HSE06 run on tetragonal LiYS2 (No. 123) finished: conventional cell volume = 80.38 Å³, number of formula units Z = 1
r2SCAN+rVV10 run on tetragonal Zr3TiO8 (No. 121) finished: conventional cell volume = 263.8 Å³, number of atoms in the cell = 24
r2SCAN run on monoclinic K2Li2HfSe4 (No. 12) finished: conventional cell volume (Z = 2) = 436.1 Å³, volume per atom = 24.23 Å³
HSE06 run on triclinic NiFe2SiO6 (No. 2) finished: conventional cell volume (Z = 2) = 209.2 Å³
r2SCAN run on Zr7C3S6 (P-31m) finished: conventional cell volume = 279.8 Å³, number of atoms in the cell = 16
HSE06 run on tetragonal SrIrNiB2 (No. 119) finished: conventional cell volume (Z = 2) = 148.5 Å³
PET-OMat-S (machine-learned potential) run on tetragonal NaKCoF4 (No. 107) finished: conventional cell volume (Z = 2) = 209.4 Å³
r2SCAN run on orthorhombic Mn2ZrSe4 (No. 65) finished: conventional cell volume (14 atoms) = 319.6 Å³
r2SCAN run on Hf2ZrSnSe8 (I-42m) finished: conventional cell volume (24 atoms) = 579.8 Å³
MACE-MPA-0+D3(BJ) (machine-learned potential) run on Rb2CaCd2O4 (C2/m) finished: conventional cell volume = 345.4 Å³, number of atoms in the cell = 18, volume per atom = 19.19 Å³
HSE06 run on tetragonal NbRu5C4 (No. 123) finished: conventional cell volume (10 atoms) = 106.4 Å³
PET-OMat-S (machine-learned potential) run on monoclinic MgAs3P (No. 7) finished: conventional cell volume = 230.0 Å³, number of formula units Z = 2
HISS run on tetragonal CuNiSn4 (No. 123) finished: conventional cell volume = 125.0 Å³, number of formula units Z = 1
r2SCAN run on LiY2Cu2 (P4/mbm) finished: conventional cell volume (Z = 2) = 213.4 Å³, volume per atom = 21.34 Å³
r2SCAN run on cubic FeNbF6 (No. 225) finished: conventional cell volume = 510.9 Å³, number of atoms in the cell = 32
SevenNet-0 (machine-learned potential) run on orthorhombic CaB2Te4 (No. 66) finished: conventional cell volume (Z = 4) = 762.8 Å³, volume per atom = 27.24 Å³